{"formula": "TiGeTe4", "sg": "Cmc21", "xc": "HSE06 with spin-orbit coupling", "difference between the direct and fundamental band gaps (HSE06+SOC) [eV]": 0.08, "SOC-induced band gap narrowing (HSE06) [eV]": 0.12}
{"formula": "Cd3BeS4", "sg": "Pmn21", "xc": "HSE06 with spin-orbit coupling", "difference between the direct and fundamental band gaps (HSE06+SOC) [eV]": 0.00, "SOC-induced band gap narrowing (HSE06) [eV]": 0.01}